DFT results

[r²SCAN+rVV10] Rb₂NaInCl₆ [Fm3̄m, No. 225]: cell volume = 1106 Å³, number of atoms in the cell = 40
[DFT (PBEsol)] LiCu₃ZrSe₄ [P4̄3m, No. 215]: cell volume = 189.1 Å³, number of atoms in the cell = 9
[PET-OMat-S (machine-learned potential)] AuSnInSe₃ [Cmcm, No. 63]: cell volume (24 atoms) = 644.1 Å³
[r2SCAN meta-GGA] chalcopyrite CdSnAs2 [I-42d]: cell volume = 454.4 Å³, number of formula units Z = 4
[r²SCAN+rVV10] MgBe3Te4 [Pmc21]: cell volume (16 atoms) = 399.8 Å³
[HSE12s] ZrPdCuSn [F4̄3m, No. 216]: cell volume = 275.6 Å³, number of atoms in the cell = 16
[r²SCAN+rVV10] CdZnSi2As4 [I-42m]: cell volume (16 atoms) = 359.2 Å³
[PET-OMAD-S (machine-learned potential)] In₅P₂AsN₂ [Cm, No. 8]: cell volume (20 atoms) = 427.3 Å³
[r²SCAN+rVV10] C₁₀H₉N₃O₄ [P1̄, No. 2]: cell volume (Z = 2) = 478.4 Å³
[PBE+U] CaP₂Cr₂O₈ [R3̄, No. 148]: cell volume (hexagonal axes) = 451.2 Å³, number of formula units Z = 3
[r2SCAN meta-GGA] Hf₂CuAs₄ [P4̄m2, No. 115]: cell volume = 127.7 Å³, number of formula units Z = 1, volume per atom = 18.24 Å³
[r2SCAN meta-GGA] Y₃CuSi₂ [Pnma, No. 62]: cell volume (24 atoms) = 536.2 Å³, volume per atom = 22.34 Å³
[r2SCAN meta-GGA] SrPdNiZn [R3m, No. 160]: cell volume (hexagonal axes) = 251.3 Å³, number of formula units Z = 3
[MACE-MPA-0 (a learned potential that was trained on PBE), at its own relaxed structure and not DFT's] rock-salt thorium monocarbide: cell volume (8 atoms) = 152.5 Å³
[r²SCAN+rVV10] LiMg₁₁HgAu₅Al₆O₂₄ [P2/m, No. 10]: cell volume (48 atoms) = 489.1 Å³
[DFT (PBEsol)] BaPdNiSi [R3m, No. 160]: cell volume (hexagonal axes, 12 atoms) = 247.1 Å³